r2SCAN predicts that CaBr4 (C2/m) has a volume of the conventional unit cell of 354.1 Å³ and a number of formula units Z of 2.
PET-OMat-S (machine-learned potential) predicts that orthorhombic Na2PbI4 (Imma, orthorhombic) has a cell volume V of 1114 Å³ and a number of atoms in the cell of 28.
GFN1-xTB (tight binding) gives monoclinic Sn3Ge2Si3 (Cm, monoclinic) a volume of the conventional unit cell of 421.5 Å³, a number of formula units Z of 2 and a volume per atom of 26.34 Å³.
PBEsol predicts that KRbCdSiS4 (I222) has a unit cell volume of 391.2 Å³ and a number of formula units Z of 2.
r2SCAN predicts that MgSn(PO4)2 (C2/m) has a volume of the conventional unit cell of 273.4 Å³, a number of atoms in the cell of 24 and a volume per atom of 11.39 Å³.
HSE06 predicts that tetragonal Zn12TiS13 (I-4, tetragonal) has a unit cell volume (Z = 2) of 1053 Å³ and a volume per atom of 20.25 Å³.
PBEsol predicts that ScAlN2 (P3m1) has a unit cell volume of 49.06 Å³ and a number of formula units Z of 1.
r2SCAN predicts that orthorhombic SrNiIn4 (Cmcm, orthorhombic) has a cell volume of 563.8 Å³, a number of formula units Z of 4 and a volume per atom of 23.49 Å³.
r2SCAN gives gallium(III) antimonide-I a unit cell volume of 230.7 Å³ and a number of formula units Z of 4.
PET-OMAD-S (machine-learned potential) predicts that hexagonal BaPd5 (P6/mmm, hexagonal) has a unit cell volume of 112.7 Å³ and a number of formula units Z of 1.
PBE gives orthorhombic KMn3O6 (Cmcm, orthorhombic) a unit cell volume of 582.0 Å³ and a number of formula units Z of 4.
r2SCAN gives cubic ZnMnFe4O8 (F-43m, cubic) a unit cell volume of 602.6 Å³, a number of atoms in the cell of 56 and a volume per atom of 10.76 Å³.
PBEsol predicts that orthorhombic FeAuGa2 (Pmma, orthorhombic) has a volume of the conventional unit cell of 116.7 Å³ and a number of atoms in the cell of 8.
PBEsol predicts that NaCl-type tin(II) sulfide has a volume of the unit cell (8 atoms) of 188.7 Å³.
PBEsol gives anti-CdI2-type Ti2O (P-3m1) a cell volume of 35.67 Å³ and a number of atoms in the cell of 3.
r2SCAN gives rock-salt TiC (Fm-3m) a volume of the unit cell (Z = 4) of 81.32 Å³.
r2SCAN predicts that monoclinic LaPd3N2I2 (Cc, monoclinic) has a unit cell volume (32 atoms) of 758.5 Å³.
r2SCAN+U gives Ba2Cu3O5 (Cmmm) a unit-cell volume of 299.8 Å³, a number of formula units Z of 2 and a volume per atom of 14.99 Å³.
r2SCAN+U predicts that triclinic Sr14Fe14O39 (P1, triclinic) has a unit cell volume (Z = 1) of 816.7 Å³.
r2SCAN+rVV10 gives SnO (Pca21) a unit-cell volume (Z = 4) of 152.2 Å³.
PBE gives Ni3Cu3Sn2 (Pmm2) a volume of the unit cell of 109.6 Å³, a number of atoms in the cell of 8 and a volume per atom of 13.70 Å³.
r2SCAN predicts that rhombohedral Cu3S2 (R32, rhombohedral) has a unit cell volume (hexagonal axes) of 226.6 Å³, a number of formula units Z of 3 and a volume per atom of 15.11 Å³.
LDA predicts that monoclinic ZrSn3S7Se (Pm, monoclinic) has a conventional cell volume (12 atoms) of 262.2 Å³.
Stillinger-Weber (force field) gives trigonal Zn2SeTe (P3m1, trigonal) a conventional cell volume of 102.6 Å³ and a number of atoms in the cell of 4.